First-principles data

| Crystal | Symmetry | Functional | Result |
|---|---|---|---|
| Rb2Ag2VTe4 | C222 | r2SCAN+rVV10 | number of 5s electrons per tellurium atom in filled states 1.8; occupied Te 5s band center relative to the Fermi level -11.13 eV; number of 5p electrons per tellurium atom in filled states 4.8; occupied Te 5p band center relative to the Fermi level -2.54 eV |
| TiVCu4Zn2 | P4/mmm | DFT-r2SCAN | number of 3d electrons per zinc atom in filled states 10; occupied Zn 3d band center relative to the Fermi level -7.44 eV |
| Ir6Sn5B2 | P-62m | DFT-r2SCAN | number of 2p electrons per boron atom in filled states 2.5; occupied B 2p band center relative to the Fermi level -5.65 eV |
| Li3FeV(PO4)2(OH)2 | P1 | r2SCAN+U | number of 3p electrons per phosphorus atom in filled states 1.1; VBM-referenced center of mass of the occupied P 3p partial DOS -7.09 eV; number of 2p electrons per oxygen atom in filled states 5.1; VBM-referenced center of mass of the occupied O 2p partial DOS -4.82 eV |
| Ra3Ti3O8 | P-1 | r2SCAN+U | number of 3d electrons per titanium atom in filled states 2.1; VBM-referenced center of mass of the occupied Ti 3d partial DOS -4.64 eV; number of 2p electrons per oxygen atom in filled states 5.1; VBM-referenced center of mass of the occupied O 2p partial DOS -4.61 eV |
| La2Ir4InGe3 | P-4m2 | DFT-r2SCAN | number of 5d electrons per lanthanum atom in filled states 2.1; occupied La 5d band center relative to the Fermi level -2.86 eV; number of 4f electrons per lanthanum atom in filled states 0.2; occupied La 4f band center relative to the Fermi level -1.95 eV; number of 5d electrons per iridium atom in filled states 8.1; occupied Ir 5d band center relative to the Fermi level -2.83 eV |
| NaY3SiS7 | P63 | DFT-r2SCAN | number of 4d electrons per yttrium atom in filled states 1.7; number of 3p electrons per silicon atom in filled states 2.2; number of 3p electrons per sulfur atom in filled states 4.8; VBM-referenced center of mass of the occupied S 3p partial DOS -2.10 eV |
| IrO(Se2O5)(SeO3) | Cc | r2SCAN+rVV10 | number of 5d electrons per iridium atom in filled states 6.2; VBM-referenced center of mass of the occupied Ir 5d partial DOS -4.57 eV; number of 4p electrons per selenium atom in filled states 2.1; VBM-referenced center of mass of the occupied Se 4p partial DOS -5.37 eV; number of 2p electrons per oxygen atom in filled states 4.7; VBM-referenced center of mass of the occupied O 2p partial DOS -3.48 eV |